DFT results

ruthenium(IV) oxide (P4_2/mnm) / SevenNet-l3i5 (machine-learned potential) / volume of the conventional unit cell (6 atoms): 64.81 Å³
NiAs-type magnesium telluride / DFT-PBEsol / conventional cell volume: 103.1 Å³ / number of formula units Z: 2 / volume per atom: 25.76 Å³